First-principles data

At the r²SCAN level, orthorhombic calcium titanate (space group Pnma) shows a m_h* (∥ c) of 2.8 m_e, a m_h* (∥ a) of 3.4 m_e and a hole effective mass along the b axis of 3.7 m_e.
According to r²SCAN, Ti6NiIn2 (space group P-62m) has a DOS at the Fermi level of 0.61 per eV per atom.
According to r2SCAN+rVV10, RbCaYBr6 (space group P-31c) has a magnitude of C_Q(Br) of 53.6 MHz and a highest ν_NQR(Br) of 30.1 MHz.
At the r2SCAN+rVV10 with HSE06 band edges level, a Si dopant on an Al site (Si_Al) in BaGaAlTe4 (space group P4/nbm) shows a full width at half maximum of the emission band at room temperature for hole capture at charge 0 of 0.22 eV.
According to r2SCAN and r2SCAN+rVV10, FeTa2S6 (space group Cm) has a highest polar longitudinal optical phonon frequency of 414 cm^-1.
According to a learned potential, amorphous Ga–Ge–Se (11 at.% Ga, 22 at.% Ge and 67 at.% Se) has a dens. of 4.182 g cm⁻³, a number density of atoms of 32.893 atoms/nm³ and a mean coordination number of 2.733.
According to r²SCAN, TlBa2PrCu2O7 (space group P4/mmm) has an ab-plane effective electron mass of 0.64 m_e.
At the r²SCAN level, BiRhO3 (space group R3c) (at 600 K) shows a percentage ratio of third-order to harmonic forces under classical thermal sampling of 23, a percentage contribution of four-phonon processes to the scattering of heat-carrying phonons of 9 and a tunnelling contribution as a percentage of thermal conductivity of 10.
According to HSE, a neutral Sn monovacancy (V_Sn) (site 2 of 3) in Sn5STe4 (space group C2/m) (30-atom cell, from the pure elements) (remark: doubtful: it includes the strain energy of another functional's geometry) has a formation enthalpy of 0.61 eV.
According to r2SCAN+rVV10 shifted to the HSE06 gap, C10H13ClN2O4 (space group P2_1) has a 589 nm refractive index along an indicatrix axis inclined at 32° to a of 1.66, a refractive index at 589 nm for light polarized along b of 1.70 and a refractive index (589 nm, 24° from c) of 1.92.
According to r2SCAN + spin-orbit coupling, CsAg3Se2 (space group C2/m) (remark: The undoped crystal's own electrons and holes change the coefficient by 10 μV/K or more up to 10¹⁸ per cm³ at 600 K and up to 10¹⁹ at 900 K, and the second set's often at heavier doping and lower temperature too. Those values, of which some even have their sign reversed, hang on the gap, and on giving electrons and holes the same relaxation time. r2SCAN usually makes a gap too narrow. HSE06 gives these bands a gap of 0.94 eV) has a σ/τ (no doping, third principal direction, T = 300 K) of 0.00011 ×10¹⁸ per Ω m s, a σ/τ (no doping, third principal direction, T = 600 K) of 0.035 ×10¹⁸ per Ω m s and a σ/τ (no doping, third principal direction, T = 900 K) of 0.30 ×10¹⁸ per Ω m s.
According to r²SCAN, TiCuZn (space group P-62m) has a σ_abs/V for a small spherical nanoparticle in water at λ = 400–700 nm of 17 μm²/μm³ and a σ_abs/V for a small spherical nanoparticle in water at λ = 700–1350 nm of 4.0 μm²/μm³.
According to r2SCAN with HSE06 band edges, a N dopant on an O site (N_O) in bismuth indate (BiInO3) (space group Pna2_1) (site 4a at 0.05 0.61 0.46, in the growth that favours it most) has an energy of formation for net charge 0 with the electron chemical potential at the VBM of 3.48 eV and an energy of formation for net charge -1 with the electron chemical potential at the VBM of 4.62 eV.
According to r²SCAN, the (10-1) surface of MgZn3O4 (space group Cm) (ending in Zn2O2 over MgZnO2, from the bulk band edges) has a surface ionization potential (IP) of 6.38 eV.
According to r²SCAN, nickel metaborate (NiB2O4) (space group C2/c) has a magnetic moment per atom of 0.00 Bohr magnetons per atom.
At the r2SCAN+rVV10 with HSE06 band edges level, hexagonal TlInS2(0001) grown on TiO2(101) (I4_1/amd) shows a valence band offset E_v(TlInS2) − E_v(TiO2) of 3.47 eV and a conduction band offset E_c(TlInS2) − E_c(TiO2) of 0.666 eV.
At the r²SCAN level, the Ca19In8N7(111) surface (space group Fm-3m) (Ca6In3-terminated, with 3 N beneath) shows a work function φ of 3.09 eV.
At the HSE level, β-barium hexafluorozirconate (+3% biaxial strain in the (001) plane) shows a computed band gap of 8.61 eV.
According to r²SCAN, LaPdAlGa (space group Amm2) (1 + 1 superlattice) has an average bond length from Al to its 3 closest atoms of 2.541 angstrom.
At the HSE level, cubic InSb(110) grown on cubic CdTe(110) (remark: this method missed its lab check) shows a conduction band offset E_c(InSb) − E_c(CdTe) of -0.45 eV.
At the r²SCAN level, B19 MoIr (space group Pmma) shows an a-axis resistivity at room temperature of 11 μΩ-cm, a ρ (I ∥ b) at room temperature of 12 μΩ-cm and an electrical resistivity along the c axis at room temperature of 12 μΩ-cm.
According to r2SCAN with HSE06 band edges, a P monovacancy (V_P) in InAl2P3 (space group Cc) (site 4a at 0.14 0.09 0.39, in the growth that favours it most) has an energy of formation for net charge +3 with the electron chemical potential at the VBM of 1.03 eV, an energy of formation for net charge +2 with the electron chemical potential at the VBM of 1.36 eV, an energy of formation for net charge +1 with the electron chemical potential at the VBM of 1.39 eV, an energy of formation for net charge 0 with the electron chemical potential at the VBM of 2.82 eV, an energy of formation for net charge -1 with the electron chemical potential at the VBM of 4.34 eV and an energy of formation for net charge -2 with the electron chemical potential at the VBM of 6.86 eV.
At the r2SCAN with HSE06's shift level, amorphous Ge–Se–S (28 at.% Ge, 38 at.% Se and 34 at.% S) (remark: a learned potential made the glass; this method failed a lab check: Tauc gap, between like materials) shows a computed Tauc-plot optical bandgap of 1.875 eV.
According to r²SCAN, CsGa(SeO3)2 (space group C2/m) has a minimum selenium–oxygen bond distance d_min of 1.70 angstrom, a minimum gallium–oxygen bond distance d_min of 1.95 angstrom and a minimum cesium–oxygen bond distance d_min of 3.06 angstrom.